Calculated properties

With r2SCAN+SOC, we obtain for rhombohedral Al₄GaPSb₄ [No. 160] a unit-cell volume (hexagonal axes) of 823.0 Å³ and a number of formula units Z of 3.